Computed values

Sc2Y3Ge3 in P63/mcm
functional: r2SCAN meta-GGA
remark: metallic, and in good metals electrons carry most of the heat
bulk/shear modulus ratio: 1.32
longitudinal sound velocity: 5.58 km s⁻¹
transverse elastic wave velocity vt: 3.42 km s⁻¹
average speed of sound: 3.78 km s⁻¹
Debye temperature (ΘD): 396 K
minimum lattice thermal conductivity κ_min: 0.86 W/mK

RuMgO4 in P21/c
functional: r2SCAN meta-GGA
DOS(EF): 0.12 per eV per atom

BiY4SbSe2 in P2/m
functional: r2SCAN+rVV10
Y 4d orbital occupancy per atom: 2.1
Bi 6s orbital occupancy per atom: 1.6
Bi 6s-band center vs. EF (occupied states): -11.48 eV
Bi 6p orbital occupancy per atom: 3.8
Bi 6p-band center vs. EF (occupied states): -2.80 eV
Sb 5s orbital occupancy per atom: 1.5

GaRu2CoSc4 in R-3m
functional: r2SCAN meta-GGA
bulk resistivity times mean free path along the axis where the product is largest: 34.4 ×10⁻¹⁶ Ω m²

SnGeSiO6 in P312, biaxially strained by -1.5% in the (0001) plane
functional: SevenNet-l3i5 (machine-learned potential)
lowest optical-branch frequency at the BZ center (negative for an imaginary mode): 209.7 1/cm

CoMnCrGe in F-43m
functional: r2SCAN meta-GGA
ωp: 2.01 eV
RMS Fermi velocity: 2.31 ×10⁵ m/s
ρ0 × λ: 30.2 ×10⁻¹⁶ Ω m²
degree of transport spin polarisation: 99 %

rock-salt lead selenide, biaxially strained by -0.5% in the (110) plane
functional: r2SCAN+rVV10
lowest optical-branch frequency at the BZ center (negative for an imaginary mode): 43.11 1/cm

Ni5Co4Fe3 in Pmm2, biaxially strained by +1.5% in the (001) plane
functional: DFT (PBEsol)
magnetization M: 1.4 μB per atom

Fm-3m CaSe(100) on P-3m1 Ba3MgNb2O9(01-11)
functional: r2SCAN+rVV10
separation work: 1.43 J/m^2
minimum interfacial distance: 2.60 Å
interfacial dipole energy: 0.678 eV

Al4NiCo2 in R-3m
functional: r2SCAN meta-GGA
real part of the dielectric constant at a wavelength of 633 nm: -4.9
dielectric loss factor ε″ at 633 nm wavelength: 13

Pt5RaSi12 in C2/m
functional: r2SCAN meta-GGA
ΔEf: -0.5 eV atom⁻¹

LaPbTlBr6 in P-31c
functional: r2SCAN + SOC
r2SCAN-calculated gap including spin-orbit effects: 3.11 eV

PbLi10Si2O10 in C2/m
functional: r2SCAN meta-GGA
∂Eg/∂p: -5.0 meV/GPa
theoretical dE_g/d ln V: 0.38 eV
theoretical aV (lowest direct gap): 0.38 eV
hydrostatic bulk modulus: 76.2 GPa

Ca2SnTe4 in Pnma
functional: r2SCAN+rVV10
first-neighbor distance r(Sn–Te): 2.73 Å
first-neighbor distance r(Ca–Te): 3.12 Å

rhombohedral PtCoO2(01-12) on a monoclinic TaAs2(100) substrate
functional: r2SCAN+rVV10
separation work: 2.44 J/m^2
minimum interfacial distance: 1.99 Å
work function difference (PtCoO2 minus TaAs2): -0.04 eV

CuCa3Sr in P21/m
functional: r2SCAN meta-GGA
Cu quadrupolar coupling constant CQ (absolute value): 14.6 MHz
max. NQR freq. (Cu): 7.89 MHz